DFT results

HSE06 hybrid DFT predicts that an O vacancy in melt-quenched amorphous Ta$_{28.57}$O$_{71.43}$ (site-averaged) (remark: this method missed its lab check; a learned potential made the glass; only 3 of 12 sites gave a value) has a vertical level above valence band (charge +1 to 0) of 4.89 eV and a vertical level below conduction band (charge +1 to 0) of 0.03 eV.